Calculated properties

CaNiSi2 in No. 194 | DFT (LDA) (remark: doubtful: it includes the strain energy of another functional's geometry) | formation enthalpy -0.66 eV atom⁻¹
K2MoOS3 in No. 62 | r²SCAN+rVV10 shifted to the HSE06 gap | refractive index along the a axis at 589 nm 2.56 | refractive index n along [010] at λ = 589 nm 2.62 | refractive index along the c axis at 589 nm 2.15
CdHg2Zn3Se6 in No. 156 | PET-MAD-S 1.6+D3(BJ) (machine-learned potential) (remark: without LO-TO splitting) | ω_max(Γ) 235 1/cm
GaAs0.0625Sb0.9375/AlSb, (110) orientation, at the in-plane lattice constant of InAs | HSE06 + SOC | CBO (AlSb relative to GaAs0.0625Sb0.9375) 0.441 eV | VBO (GaAs0.0625Sb0.9375 relative to AlSb) 0.377 eV | theoretical bandgap of GaAs0.0625Sb0.9375 0.544 eV | theoretical bandgap of AlSb 1.362 eV
Sc2RhSn in No. 123 | DFT (r2SCAN) (remark: metallic, and in good metals electrons carry most of the heat) | Pugh's ratio B/G 2.87 | longitudinal wave speed cL 4.66 km/s | speed of sound (transverse waves) 2.27 km/s | average speed of sound 2.55 km/s | Debye temperature 282 K | minimum phonon thermal conductivity 0.70 W/(m·K)
ZrBi in P4/nmm | r²SCAN+rVV10 | interband contribution to ε2 at 0.5 eV 18 | interband contribution to ε2 at 0.75 eV 22 | interband contribution to ε2 at 1 eV 18 | interband contribution to ε2 at 1.25 eV 15 | interband contribution to ε2 at 1.5 eV 15 | interband contribution to ε2 at 2 eV 23
BeAl6O10 in No. 14 | PET-MAD (a learned potential that was trained on r²SCAN), at its own relaxed structure and not DFT's | formation enthalpy -3.27 eV atom⁻¹ [experiment: BeAl6O10 (phase not stated): formation enthalpy -1344.9 kcal/mol (298 K)]
Y5Ga2B8 in No. 127 | DFT (r2SCAN) | G-modulus 84.7 GPa | Young's modulus (Y) 205 GPa | Poisson's ratio (μ) 0.21 | ρ_calc 5.13 g/cc | B 117 GPa | AU 0.14
RhSnTe in No. 14 | DFT (r2SCAN) | atomic volume 22.6 Å³/atom
CsH2Br3 in No. 15 | r²SCAN+rVV10 | stiffness coefficient c44 2.2 GPa | stiffness coefficient c55 4.4 GPa | stiffness coefficient c66 10.5 GPa | stiffness coefficient c15 -2.8 GPa | stiffness coefficient c25 -0.5 GPa | stiffness coefficient c35 -3.8 GPa
C4H12ORe in No. 15 | r²SCAN+rVV10 | absolute value of the nuclear quadrupole coupling constant of oxygen 0.526 MHz | highest NQR transition frequency for O 0.158 MHz
Sr2RhPt3 in No. 166 | DFT (r2SCAN) | DOS(EF) 0.33 per eV per atom
Co2Sn3 in No. 194 | DFT (r2SCAN) | interband contribution to ε2 at 0.5 eV 40 | interband contribution to ε2 at 0.75 eV 42 | interband contribution to ε2 at 1 eV 32 | interband contribution to ε2 at 1.25 eV 34 | interband contribution to ε2 at 1.5 eV 29 | interband contribution to ε2 at 2 eV 21
CaMg5Pd6 in P2/m | DFT (r2SCAN) | CIE 1976 lightness 84 | CIELAB red-green coordinate a* -2 | color parameter b* 6 | metric chroma C*ab 6
Cu(111) on GeO2(101) (rutile type) | r²SCAN+rVV10 with HSE06 band edges | ΦBn 0.55 eV
Zr2GaN in P63/mmc | r²SCAN with the coupling to phonons | γ (r2SCAN, with SOC correction if any) 4.68 mJ/(mol K²)